formula	space group	method	remark	result
SrYGaTe4	P4122	r2SCAN	-	volume of the unit cell 993.7 Å³; number of formula units Z 4
CrMnPd6	P4/mmm	PBEsol	-	volume of the unit cell (8 atoms) 113.2 Å³
Ti2GaSi	P63/mmc	PBEsol	-	volume of the unit cell (Z = 2) 133.9 Å³
MnCo3	I4/mmm	MEAM (force field)	-	volume of the unit cell 178.7 Å³; number of formula units Z 4
beta-zinc pyrovanadate	-	PET-MAD-S 1.6 (machine-learned potential)	doubtful: it relaxed to a cell whose proportions differ from the given one's by over 8%	volume of the unit cell (22 atoms) 265.8 Å³; volume per atom 12.08 Å³
BaPoO3	Pnma	r2SCAN	-	volume of the unit cell 339.2 Å³; number of atoms in the cell 20
rock-salt YN	Fm-3m	PBE	-	volume of the unit cell (8 atoms) 118.0 Å³
ScGaHfO5	C2/c	r2SCAN	-	volume of the unit cell (Z = 8) 760.3 Å³; volume per atom 11.88 Å³
Fe4Ni5	P4/mmm	r2SCAN	-	volume of the unit cell 200.3 Å³; number of atoms in the cell 18
defect chalcopyrite CdGa2S4	I-4	PBE	-	volume of the unit cell 330.0 Å³; number of formula units Z 2; volume per atom 23.57 Å³
Cd4SbPBr2	Pc	r2SCAN+rVV10	-	volume of the unit cell 502.9 Å³; number of formula units Z 2
AuInMoS4	P2	r2SCAN+rVV10	-	volume of the unit cell 1323 Å³; number of atoms in the cell 56
Ag3Cu2NiIn2	R3m	LDA	-	volume of the unit cell (hexagonal axes, Z = 3) 365.3 Å³; volume per atom 15.22 Å³
EuZn	P4/mmm	LDA+U	-	volume of the unit cell 48.93 Å³; number of atoms in the cell 2
Cu8W3MoTc4O24	R-3	r2SCAN+U	-	volume of the unit cell (hexagonal axes) 1274 Å³; number of formula units Z 3; volume per atom 10.62 Å³
Zn3SSe2	I-4m2	PET-MAD-S 1.6 (machine-learned potential)	-	volume of the unit cell (12 atoms) 259.8 Å³; volume per atom 21.65 Å³